Computed values

Within r²SCAN, In11Sn (space group P6/mmm) is found to have a cell volume (12 atoms) of 319.4 Å³.

RhTi (space group Cmcm) was studied in r²SCAN, where its cell volume equals 235.4 Å³ and its number of formula units Z equals 8.

double perovskite YNMO was studied in r2SCAN+U, where its cell volume equals 217.0 Å³ and its number of formula units Z equals 2.

Within r²SCAN, Ba4O10Pb3 (space group I4/mmm) is found to have a cell volume (Z = 2) of 563.7 Å³.

AlB4Sb5 (space group Imm2) was studied in PBEsol, where its cell volume equals 398.0 Å³ and its number of formula units Z equals 2.

MgIrRhAl (space group F-43m) was studied in MS2, where its cell volume equals 221.6 Å³, its number of atoms in the cell equals 16 and its volume per atom equals 13.85 Å³.

C10H20Cl2N2O2Si2 (space group P2_1/c) was studied in r2SCAN+rVV10, where its cell volume equals 732.6 Å³ and its number of atoms in the cell equals 76.

Bi3PbTl4 (space group I4/mcm) was studied in r²SCAN, where its cell volume equals 1027 Å³ and its number of formula units Z equals 4.

Within r²SCAN, PdSr2Zn (space group R3m) is found to have a cell volume (hexagonal axes) of 401.4 Å³ and a number of atoms in the cell of 12.

Ba4O12ScU3 (space group C2/m) was studied in r2SCAN+U, where its cell volume (Z = 4) equals 1315 Å³ and its volume per atom equals 16.44 Å³.

Within r²SCAN, AlAs4GaGeHg (space group I-4) is found to have a cell volume (Z = 2) of 383.7 Å³ and a volume per atom of 23.98 Å³.

F2La3LuN2Se2 (space group Cm) was studied in r²SCAN, where its cell volume (Z = 2) equals 426.2 Å³.

Within PBE, GeSiZr2 (space group Pmmm) is found to have a cell volume of 75.53 Å³, a number of formula units Z of 1 and a volume per atom of 18.88 Å³.

Within PBEsol, NbP (space group P-6m2) is found to have a cell volume (Z = 1) of 31.13 Å³.

Within r2SCAN+rVV10, MgO5SbSc (space group P-1) is found to have a cell volume of 181.6 Å³ and a number of atoms in the cell of 16.

Bi2Se2Te (space group Pnma) was studied in r2SCAN+rVV10, where its cell volume (20 atoms) equals 628.8 Å³.